Computed values

crystal  space group  functional  result
RbSe4Tl2U  P2/m  r²SCAN+rVV10  unit cell volume 254.2 Å³; number of atoms in the cell 8; volume per atom 31.78 Å³
Cs2Cd3Zr2S8  P-1  r2SCAN  unit cell volume (15 atoms) 448.7 Å³; volume per atom 29.92 Å³
N4O12Ti  P2_1/c  r²SCAN+rVV10  volume of the unit cell 828.9 Å³; number of atoms in the cell 68; volume per atom 12.19 Å³
Al2Ni3Sb2  Cm  PBE  volume of the conventional unit cell (Z = 2) 227.9 Å³
Y4RuAg3  P4/mmm  r²SCAN+rVV10  unit cell volume (Z = 1) 179.0 Å³
AsHSr  R3m  r2SCAN  unit-cell volume (hexagonal axes, Z = 3) 201.2 Å³; volume per atom 22.35 Å³
KRb5Br6  Cm  r2SCAN  cell volume 974.7 Å³; number of atoms in the cell 24; volume per atom 40.61 Å³
In24Sn5  I-43m  r2SCAN  unit cell volume (58 atoms) 1563 Å³
Cu2La2O5  C2/m  r2SCAN  unit-cell volume 252.5 Å³; number of atoms in the cell 18
Fe2O4Si  C2/m  r2SCAN  unit cell volume (14 atoms) 132.6 Å³
AgMnS2  P-1  r2SCAN  volume of the conventional unit cell 74.72 Å³; number of atoms in the cell 4
MoN3Ta2  P-62m  PBEsol  unit cell volume 66.11 Å³; number of formula units Z 1
NiO4S  Cmcm  PBEsol  volume of the conventional unit cell (24 atoms) 251.5 Å³; volume per atom 10.48 Å³
CuNa2PS4  I-42m  HSE06  cell volume (16 atoms) 353.8 Å³
MgCd3S4  P21/m  optPBE-vdW  cell volume V (16 atoms) 325.2 Å³; volume per atom 20.33 Å³
Cd2HgSn3Te6  P3m1  r2SCAN  unit-cell volume (12 atoms) 482.3 Å³
ZrTiN2  C2/m  PBEsol  unit-cell volume (8 atoms) 85.53 Å³
ordered MgS0.5Se0.5  P3m1  PET-MAD-S 1.6 (machine-learned potential)  unit-cell volume (4 atoms) 97.97 Å³
GaNa2Se6Tl  Cm  HSE06  cell volume V 556.4 Å³; number of atoms in the cell 20; volume per atom 27.82 Å³
AuGaIn2  R3m  PET-OMAD-S (machine-learned potential)  unit cell volume (hexagonal axes) 273.9 Å³; number of atoms in the cell 12
BaIr2P2  C2/c  r2SCAN  unit cell volume (Z = 4) 399.8 Å³; volume per atom 19.99 Å³
N4ScZr3  Pm-3m  r2SCAN  volume of the unit cell 95.03 Å³; number of atoms in the cell 8
InMg2Y3  P4/mmm  r2SCAN  unit cell volume 163.3 Å³; number of atoms in the cell 6
NiSn4Sr  Cmcm  r2SCAN  unit cell volume 589.9 Å³; number of formula units Z 4